Simulation summary

Within HSE06, Ti2Ni (No. 140) (fixed Hf2Ni cell) is found to have a lowest ω_opt(Γ) (< 0 if imaginary) of -41.25 cm-1.
Ti6InBi (No. 38) was studied in r2SCAN, where its Fermi-level DOS including spin-orbit effects equals 0.74 per eV per atom.
Within r2SCAN, TiTaMoGa (No. 99) is found to have a reflectivity at 450 nm of 58 %, a reflectivity at 550 nm of 55 %, a reflectivity at 633 nm of 56 % and a reflectivity at 650 nm of 56 %.
ordered ZnGa0.5Al1.5 (No. 12) was studied in r2SCAN, where its C11 equals 117 GPa, its C12 equals 73.2 GPa, its C13 equals 64.2 GPa, its C22 equals 114 GPa, its C23 equals 70.9 GPa and its C33 equals 113 GPa.
Within r2SCAN, Tm6RuO12 (No. 148) (remark: 4f moments left out; the magnetic order is undecided) is found to have a magnetic moment of 0.11 μB/atom.
Within PBEsol, FeCu2Ga4 (No. 139) (fixed FeCu2Al4 cell) is found to have a lowest ω_opt(Γ) (< 0 if imaginary) of 66.81 cm-1.
Na2MnGeSe4 (No. 82) was studied in r²SCAN+rVV10 shifted to the HSE06 gap, where its RI (long-wavelength limit) equals 2.28, its ion-clamped dielectric constant equals 5.20, its 589 nm refractive index equals 2.46, its static electronic birefringence equals 0.112, its birefringence Δn at 589 nm equals 0.114 and its optical absorption edge at 1 μm⁻¹ (direct transitions only) equals 2.49 eV.
Electrons in AuInTe2 (I-42m) was studied in HSE06 + spin-orbit coupling, where its peak τ-scaled power factor σS²/τ at 300 K under the constraint abs(S) ≥ 100 μV K⁻¹ equals 2.5 ×10¹⁰ W/(m K² s) and its peak τ-scaled power factor σS²/τ at 600 K under the constraint abs(S) ≥ 100 μV K⁻¹ equals 18 ×10¹⁰ W/(m K² s).
Within r2SCAN, ZnSeF (C2) (+2.4% biaxial strain in the (001) plane, other dimensions held) is found to have a lowest ω_opt(Γ) (< 0 if imaginary) of 67.58 cm-1.
C38H30Ge2O2Pt (P-1) was studied in r²SCAN+rVV10, where its avg. Bader charge (Pt) equals -0.03 e, its avg. Bader charge (Ge) equals 1.29 e, its avg. Bader charge (H) equals 0.05 e, its avg. Bader charge (C) equals -0.04 e and its avg. Bader charge (O) equals -1.16 e.
Within r2SCAN, TiPtGa (No. 194) is found to have a dν/dP of the highest-wavenumber mode of 2.1 cm-1/GPa, a −∂ln ν/∂ln V for the topmost phonon mode of 1.21, a minimum phonon Gruneisen parameter with a low-frequency cutoff of 50 cm-1 of -0.3 and a B0 of 159 GPa.
Within r2SCAN, Ba3Pd2Pt7 (No. 166) (remark: metallic, and in good metals electrons carry most of the heat) is found to have a bulk/shear modulus ratio of 2.60, a speed of sound (longitudinal) of 3.78 km s⁻¹, a transverse sound velocity of 1.90 km s⁻¹, an average speed of sound of 2.13 km s⁻¹, a Debye temperature TD of 233 K and a minimum phonon thermal conductivity of 0.57 W/(m K).
VMnAlC (No. 164) was studied in r2SCAN, where its ρ × λ (worst axis) equals 35.8 ×10⁻¹⁶ Ω m² and its current spin polarization equals -21 %.
Within r2SCAN, PtP2 (Pnnm) is found to have a calculated Eg^dir of 1.35 eV and a calculated SOC-corrected band gap of 0.15 eV.
Within r²SCAN + spin-orbit coupling, Pd9Pt2Au (No. 123) is found to have a MAE density of 1.55 MJ/m³, a magneto-crystalline anisotropy energy E_MCA of 0.16 meV per magnetic atom, a dimensionless magnetic hardness (κ) of 6.00, a theoretical (BH)_max of 11 kJ/m³ and a spin contribution to the magnetization of 0.23 T.
Within LDA, 1T-NbSe2 (P-3m1) (at 2 GPa) is found to have a lowest ω_opt(Γ) (< 0 if imaginary) of 156.7 cm-1.